First-principles data

Within WC, niobium iron antimonide in F-43m, cubic is found to have a volume of the unit cell (12 atoms) of 207.4 Å³.
Zr2AgZn16 in R3m, rhombohedral was studied in r²SCAN, where its volume of the unit cell (hexagonal axes, Z = 3) equals 845.9 Å³.
Within optPBE-vdW, Ga3Al2P4As in R3m, rhombohedral is found to have a volume of the unit cell (hexagonal axes) of 647.5 Å³ and a number of atoms in the cell of 30.
YSc4O in Cmcm, orthorhombic was studied in r²SCAN, where its volume of the unit cell equals 504.0 Å³ and its number of formula units Z equals 4.